Simulation summary

At the DFT-PBEsol level, ZrTi3Si4 (Pm) shows a unit cell volume (8 atoms) of 122.1 Å³.